DFT results

crystal & space group & system & functional & remark & result \\
\hline
dimagnesium silicate & #164 & (10$\bar{1}$0) face, terminated by half a layer of Mg, with 2 O beneath & r2SCAN & - & surface energy 1.84 J m⁻² \\
Hf$_2$Rh$_3$Y & #123 & - & MS-B86bl & - & volume 18.2 Å³ per atom \\
Ag5VS4F2 & Amm2 & electrons & r2SCAN+SOC & The undoped crystal's own electrons and holes change the coefficient by 10 μV/K or more up to 10¹⁹ per cm³ at 600 K and up to 10²⁰ at 900 K, and the second set's often at heavier doping and lower temperature too. Those values, of which some even have their sign reversed, hang on the gap, and on giving electrons and holes the same relaxation time. r2SCAN usually makes a gap too narrow. HSE06 gives these bands a gap of 1.10 eV & maximum PF/τ at 300 K with a Seebeck coefficient of at least 100 μV/K in magnitude 3.9 ×10¹⁰ W/(m K² s); maximum PF/τ at 600 K with a Seebeck coefficient of at least 100 μV/K in magnitude 15 ×10¹⁰ W/(m K² s) \\
Mo$_2$S$_3$Se$_2$Te$_3$W$_2$ & #6 & - & r2SCAN+rVV10 & - & density 7.637 g cm⁻³; average nearest-neighbour interatomic distance 2.498 Å; unit-cell edge length a 5.729 Å; cell length b 3.341 Å; lattice constant c 13.61 Å; β angle of the conventional unit cell 92.94 ° \\
Mg$_4$O$_8$SiSn & #156 & under uniaxial strain of +1% in the [1$\bar{1}$00] direction & HSE03 & - & calculated electronic band gap 4.50 eV \\
CaHoCuSe3 & Cmcm & - & r2SCAN shifted to the HSE06 gap & - & n$_a$(589 nm) 2.88; real part of the refractive index for E ∥ b at 589 nm 2.81; RI at 589 nm (along c) 2.85 \\
CoCuPt$_2$ & #47 & - & r2SCAN & - & minimum cobalt–platinum bond distance d$_{min}$ 2.64 Å; minimum platinum–copper bond distance d$_{min}$ 2.65 Å \\
ClCu$_6$IrO$_8$ & #225 & - & r2SCAN & - & distance to the convex hull 0.0 meV/atom; cohesion energy 4.20 eV per atom; density 6.61 g cm⁻³; formation enthalpy with spin-orbit coupling -0.805 eV per atom \\